Calculated properties

r2SCAN+rVV10 gives the R-3m CuRhO2 (10-11)/I-42d AgAlTe2 (103) interface, lattice match 2 a W_sep of 2.02 J/m^2, a smallest cross-interface atomic separation of 1.76 Å and a dipole potential step across the interface of 0.176 eV. r2SCAN+rVV10 predicts that the F-43m ZnSe (110)/P-4m2 HgCdTe2 (100) [zincblende (110)] interface has a W_sep of 0.16 J/m^2, a smallest cross-interface atomic separation of 2.73 Å and a dipole potential step across the interface of 0.28 eV. r2SCAN+rVV10 predicts that Zr(0001) on NbSi2(0001) (C40 structure) (remark: this method failed its lab check) has a W_sep of 4.27 J/m^2, a work of adhesion (capped at twice the metal surface energy) of 3.90 J/m^2 and a contact angle θ of 0 deg. r2SCAN+rVV10 predicts that TiN(001) on HfSi(111) (FeB structure) has a W_sep of 1.79 J/m^2, a work of adhesion (capped at twice the metal surface energy) of 1.79 J/m^2, a contact angle θ of 90 deg and a metal–substrate distance of 1.60 Å. r2SCAN+rVV10 predicts that Ia-3 AgSbF6(100) on Fm-3m NaF(100) has a W_sep of 0.411 J/m^2, a smallest cross-interface atomic separation of 2.30 Å and a dipole potential step across the interface of 0.442 eV. r2SCAN+rVV10 gives the Fm-3m Au (111)/R3m GeTe (11-20) interface (remark: this method failed a lab check: work of separation) a W_sep of 1.10 J/m^2. r2SCAN+rVV10 predicts that the I4/mmm In (001)/P4/mbm Hf3Ge2 (100) interface has a W_sep of 2.28 J/m^2, a smallest cross-interface atomic separation of 2.79 Å and a work function of In minus that of Hf3Ge2 of 0.494 eV. r2SCAN+rVV10 predicts that the Pnma Li3PO4 (100)/P3_121 BaZnO2 (0001) interface has a W_sep of 1.37 J/m^2, a smallest cross-interface atomic separation of 1.95 Å and a dipole potential step across the interface of 0.11 eV. r2SCAN+rVV10 gives Tl(0001) on NiSi(111) (MnP structure) a W_sep of 1.47 J/m^2, a work of adhesion (capped at twice the metal surface energy) of 0.94 J/m^2, a contact angle θ of 0 deg and a metal–substrate distance of 1.87 Å. r2SCAN+rVV10 predicts that F-43m BP(110) on Fm-3m PbSe(100) has a W_sep of 0.675 J/m^2, a smallest cross-interface atomic separation of 2.08 Å and a dipole potential step across the interface of 1.19 eV. r2SCAN+rVV10 gives the P3_221 SiO2 (10-10)/P2_1/c Sr2B2O5 (101) interface a W_sep of 1.79 J/m^2, a smallest cross-interface atomic separation of 1.64 Å and a dipole potential step across the interface of 5.97 eV. r2SCAN+rVV10 predicts that F-43m ZnTe(110) on Fm-3m SrSe(100) has a W_sep of 0.256 J/m^2, a smallest cross-interface atomic separation of 2.55 Å and a dipole potential step across the interface of 0.971 eV. r2SCAN+rVV10 predicts that the Im-3m Mo (110)/R-3 MgPdF6 (01-12) interface (remark: this method failed a lab check: work of separation) has a W_sep of 4.39 J/m^2. r2SCAN+rVV10 gives the I4_1/amd Sn (110)/P2_13 PtAl (111) interface, lattice match 4 a W_sep of 2.62 J/m^2, a smallest cross-interface atomic separation of 2.63 Å and a work function of Sn minus that of PtAl of -0.0823 eV. r2SCAN+rVV10 predicts that the Im-3m Ta (100)/Pm-3m Ca3PN (100) interface, lattice match 2 (remark: this method failed a lab check: work of separation) has a W_sep of 2.04 J/m^2. r2SCAN+rVV10 predicts that the P4_2/nmc HfO2 (101)/P6_3/mmc CaIn2P2 (0001) interface has a W_sep of 0.969 J/m^2, a smallest cross-interface atomic separation of 2.16 Å and a dipole potential step across the interface of -0.545 eV.